Calculated properties

Calculations on Cu₅MnZn₈ [C2] with r²SCAN yield an electrons per atom (filled shells, Mn 3d) of 5.6, a band centre from the Fermi level (filled shells, Mn 3d) of -3.41 eV, an electrons per atom (filled shells, Cu 3d) of 9.8, a band centre from the Fermi level (filled shells, Cu 3d) of -3.25 eV, an electrons per atom (filled shells, Zn 3d) of 10 and a band centre from the Fermi level (filled shells, Zn 3d) of -7.66 eV.
Calculations on In₄La₃Zn₄ [Immm] with r²SCAN yield an electrons per atom (filled shells, La 5d) of 2.4, a band centre from the Fermi level (filled shells, La 5d) of -1.77 eV, an electrons per atom (filled shells, La 4f) of 0.1, a band centre from the Fermi level (filled shells, La 4f) of -1.32 eV, an electrons per atom (filled shells, Zn 3d) of 9.9 and a band centre from the Fermi level (filled shells, Zn 3d) of -7.37 eV.
With r²SCAN, we obtain for GeNi₇ [P6̄m2] an electrons per atom (filled shells, Ni 3d) of 8.8, a band centre from the Fermi level (filled shells, Ni 3d) of -2.19 eV, an electrons per atom (filled shells, Ge 4s) of 1.5, a band centre from the Fermi level (filled shells, Ge 4s) of -10.11 eV, an electrons per atom (filled shells, Ge 4p) of 3.2 and a band centre from the Fermi level (filled shells, Ge 4p) of -5.07 eV.
Calculations on LaSi3 [P63/mmc] with r²SCAN yield an electrons per atom (filled shells, La 5d) of 2.3, a band centre from the Fermi level (filled shells, La 5d) of -3.45 eV, an electrons per atom (filled shells, La 4f) of 0.3, a band centre from the Fermi level (filled shells, La 4f) of -1.41 eV, an electrons per atom (filled shells, Si 3p) of 2.6 and a band centre from the Fermi level (filled shells, Si 3p) of -4.18 eV.
With r²SCAN, we obtain for AlMg₃Rh₂Y₃ [P6̄2m] an electrons per atom (filled shells, Y 4d) of 2.1, a band centre from the Fermi level (filled shells, Y 4d) of -2.03 eV, an electrons per atom (filled shells, Rh 4d) of 8.6, a band centre from the Fermi level (filled shells, Rh 4d) of -2.23 eV, an electrons per atom (filled shells, Al 3p) of 3.3 and a band centre from the Fermi level (filled shells, Al 3p) of -2.15 eV.
With r²SCAN, we obtain for CuRu₅Si₄ [P4/mmm] an electrons per atom (filled shells, Ru 4d) of 7.6, a band centre from the Fermi level (filled shells, Ru 4d) of -2.96 eV, an electrons per atom (filled shells, Cu 3d) of 9.6, a band centre from the Fermi level (filled shells, Cu 3d) of -2.72 eV, an electrons per atom (filled shells, Si 3p) of 2.5 and a band centre from the Fermi level (filled shells, Si 3p) of -5.09 eV.
Calculations on Ba₃GaGe₂In [Imm2] with r²SCAN yield an electrons per atom (filled shells, Ge 4p) of 3.6 and a band centre from the Fermi level (filled shells, Ge 4p) of -1.72 eV.
With r²SCAN+rVV10, we obtain for C₁₄H₁₂N₄O₃ [P1̄] an electrons per atom (filled shells, N 2p) of 3.2 and a band centre from the valence band top (filled shells, N 2p) of -4.67 eV.
With r²SCAN, we obtain for La₂RhSn₄ [Amm2] an electrons per atom (filled shells, La 5d) of 2.2, a band centre from the Fermi level (filled shells, La 5d) of -2.03 eV, an electrons per atom (filled shells, La 4f) of 0.1, a band centre from the Fermi level (filled shells, La 4f) of -1.34 eV, an electrons per atom (filled shells, Rh 4d) of 8.5 and a band centre from the Fermi level (filled shells, Rh 4d) of -2.50 eV.
With r²SCAN, we obtain for Mn₃Ru₃V₂ [R3m] an electrons per atom (filled shells, V 3d) of 3.8, a band centre from the Fermi level (filled shells, V 3d) of -2.50 eV, an electrons per atom (filled shells, Mn 3d) of 5.6, a band centre from the Fermi level (filled shells, Mn 3d) of -3.16 eV, an electrons per atom (filled shells, Ru 4d) of 7.4 and a band centre from the Fermi level (filled shells, Ru 4d) of -3.00 eV.
Calculations on Bi₂Pd₃Sb₂ [C2/m] with r²SCAN yield an electrons per atom (filled shells, Pd 4d) of 9.3, a band centre from the Fermi level (filled shells, Pd 4d) of -3.43 eV, an electrons per atom (filled shells, Bi 6s) of 1.8, a band centre from the Fermi level (filled shells, Bi 6s) of -11.10 eV, an electrons per atom (filled shells, Bi 6p) of 3.1 and a band centre from the Fermi level (filled shells, Bi 6p) of -3.22 eV.
With r²SCAN, we obtain for C₃Cr₂V₄Zn₃ [C2/c] an electrons per atom (filled shells, V 3d) of 4.0, a band centre from the Fermi level (filled shells, V 3d) of -2.48 eV, an electrons per atom (filled shells, Cr 3d) of 5.1, a band centre from the Fermi level (filled shells, Cr 3d) of -2.41 eV, an electrons per atom (filled shells, Zn 3d) of 9.9 and a band centre from the Fermi level (filled shells, Zn 3d) of -7.08 eV.